DFT results

crystal  space group  theory  average on-site force constant of Er [N/m]  average on-site force constant of Si [N/m]  average on-site force constant of O [N/m]
Er2Si2O7  C2/m  r²SCAN  266  723  308